r²SCAN+rVV10 with HSE06 band edges run on Fm-3m Th(100) on I4mm BaSrTi2O6(110) [perovskite (100)] (remark: this method failed a lab check: a barrier's change between two metals on one substrate) finished: Schottky barrier to the conduction band = 0.09 eV, Schottky barrier to the valence band = 3.21 eV
r²SCAN with HSE06 band edges run on interface between Pd2Ga and 3C-SiC (110) (remark: this method failed its lab check) finished: Schottky barrier to the conduction band = 0.69 eV, Schottky barrier to the valence band = 1.53 eV
r²SCAN+rVV10 with HSE06 band edges run on monoclinic TaTe2 (20-1) deposited on hexagonal GaS (0001) (remark: this method failed a lab check: a barrier's change between two metals on one substrate) finished: Schottky barrier to the conduction band = 1.04 eV, Schottky barrier to the valence band = 1.23 eV
r²SCAN+rVV10 with HSE06 band edges run on 1L-ZrS3 on a NbS2 electrode (remark: this method failed a lab check: a barrier's change between two contacts, against spectra) finished: Schottky barrier to the conduction band = 1.44 eV, Schottky barrier to the valence band = 0.587 eV